First-principles data

GeNiSiTi (Pmn2_1, No. 31) was studied in optPBE-vdW, where its conventional cell volume (8 atoms) equals 114.0 Å³. Within r2SCAN meta-GGA, CuMgPu2O8 (copper magnesium plutonium oxide) (Cmmm, No. 65) is found to have a volume of the unit cell (24 atoms) of 290.2 Å³. Within r2SCAN+rVV10, RuTaO5 (ruthenium tantalum oxide) (C2, No. 5) is found to have a conventional cell volume (140 atoms) of 1558 Å³. Within r2SCAN meta-GGA, MoN (molybdenum nitride) (P6_3/mmc, No. 194) is found to have a volume of the conventional unit cell (8 atoms) of 80.23 Å³ and a volume per atom of 10.03 Å³. La2ScTiO6 (Fm-3m) was studied in LAK, where its volume of the unit cell equals 526.5 Å³ and its number of formula units Z equals 4. Li3AlGa2O6 (lithium aluminum gallium oxide) (Cm, No. 8) was studied in r2SCAN meta-GGA, where its unit cell volume (24 atoms) equals 251.7 Å³ and its volume per atom equals 10.49 Å³. Within r2SCAN+D3(BJ), NbS3SeTe2W2 (Cm, No. 8) is found to have a conventional cell volume of 386.8 Å³, a number of atoms in the cell of 18 and a volume per atom of 21.49 Å³. OScSe2Y (P4/nmm, No. 129) was studied in r2SCAN meta-GGA, where its cell volume equals 206.7 Å³ and its number of atoms in the cell equals 10.